1. monoclinic AsCuO₂ (space group #5): r2SCAN meta-GGA elastic constant (C46) -8.9 GPa
2. trigonal Al₃Cu₂Rh (space group #164): r2SCAN meta-GGA elastic constant (C11) 287 GPa, elastic constant (C12) 113 GPa, elastic constant (C13) 83.8 GPa, elastic constant (C33) 314 GPa, elastic constant (C44) 61.1 GPa, elastic constant (C14) 32.8 GPa
3. monoclinic MoO₂Rb₂S₂ (space group #15): r²SCAN+rVV10 elastic constant (C46) 1.0 GPa
4. tetragonal GaMgPt₂ (space group #123): r2SCAN meta-GGA elastic constant (C11) 255 GPa, elastic constant (C12) 145 GPa, elastic constant (C13) 126 GPa, elastic constant (C33) 240 GPa, elastic constant (C44) 71.1 GPa, elastic constant (C66) 128 GPa